crystal	symmetry	theory	remark	result
trigonal Ca2RuZn6	P-3m1, No. 164	optB88-vdW	-	volume of the conventional unit cell 163.1 Å³; number of atoms in the cell 9
cubic UO	Fm-3m, No. 225	r2SCANh	-	volume of the conventional unit cell 116.5 Å³; number of atoms in the cell 8
orthorhombic CaHgO2	Cmcm, No. 63	r2SCAN0	-	volume of the conventional unit cell (80 atoms) 1657 Å³
tetragonal HfW8Al	P4/m, No. 83	DFT (r2SCAN)	-	volume of the conventional unit cell (Z = 1) 162.3 Å³; volume per atom 16.23 Å³
hexagonal Y3Zr3AuBi2	P-62m, No. 189	DFT (r2SCAN)	-	volume of the conventional unit cell (Z = 1) 235.7 Å³
orthorhombic Ti5Ir6Cu	Immm, No. 71	hybrid DFT (HSE06)	-	volume of the conventional unit cell 347.5 Å³; number of atoms in the cell 24
trigonal Rb2HfF6	P-3m1, No. 164	DFT-PBEsol	-	volume of the conventional unit cell (Z = 1) 154.5 Å³; volume per atom 17.17 Å³
monoclinic Sr3MgRu2O9	P21/c, No. 14	DFT (r2SCAN)	-	volume of the conventional unit cell (Z = 4) 730.2 Å³; volume per atom 12.17 Å³
rhombohedral TaNTe	R-3m, No. 166	rev-vdW-DF2	-	volume of the conventional unit cell (hexagonal axes, 18 atoms) 336.7 Å³; volume per atom 18.70 Å³
InGaAl3Sb5	Imm2	DFT (r2SCAN)	-	volume of the conventional unit cell (20 atoms) 608.2 Å³
RhPtNiGa	F-43m	DFT-PBEsol	-	volume of the conventional unit cell 210.4 Å³; number of atoms in the cell 16; volume per atom 13.15 Å³
monoclinic Cu2HgGeSe2S2	C2, No. 5	hybrid DFT (HSE06)	-	volume of the conventional unit cell 348.0 Å³; number of atoms in the cell 16; volume per atom 21.75 Å³
rhombohedral Ba3Fe4MoO12	R3, No. 146	r2SCAN+U	-	volume of the conventional unit cell (hexagonal axes, 60 atoms) 749.4 Å³
trigonal RbScCdF6	P312, No. 149	DFT (LDA)	-	volume of the conventional unit cell 155.5 Å³; number of formula units Z 1; volume per atom 17.28 Å³
cubic Sn3N4	I-43d, No. 220	DFT-PBEsol	-	volume of the conventional unit cell (Z = 4) 409.9 Å³
CTe2	Cmce	vdW-DF-C09	-	volume of the conventional unit cell (12 atoms) 375.3 Å³
tetragonal Ag2CuAsTe4	I-4, No. 82	HISS	-	volume of the conventional unit cell (16 atoms) 474.1 Å³
B1 HoAs	-	PET-OMat-S (machine-learned potential)	not the ground state	volume of the conventional unit cell 194.7 Å³; number of formula units Z 4; volume per atom 24.34 Å³
rhombohedral AlGaSSe2	R3m, No. 160	PET-OMat-S+D3(BJ) (machine-learned potential)	-	volume of the conventional unit cell (hexagonal axes) 325.1 Å³; number of formula units Z 3
Rb7NbAs4	Pmn21	r2SCAN+rVV10	-	volume of the conventional unit cell (24 atoms) 849.8 Å³; volume per atom 35.41 Å³
orthorhombic Cs2AsH	Cmcm, No. 63	r2SCAN+rVV10	-	volume of the conventional unit cell (Z = 4) 640.6 Å³; volume per atom 40.04 Å³
trigonal BiTeF	P3m1, No. 156	r2SCAN+D3(BJ)	-	volume of the conventional unit cell 74.55 Å³; number of atoms in the cell 3; volume per atom 24.85 Å³
trigonal Mg2Hg4Se5Te	P3m1, No. 156	r2SCAN+SOC	-	volume of the conventional unit cell (Z = 1) 351.5 Å³
orthorhombic ScNbO4	Cmmm, No. 65	PET-OMat-S (machine-learned potential)	-	volume of the conventional unit cell (Z = 2) 147.7 Å³; volume per atom 12.31 Å³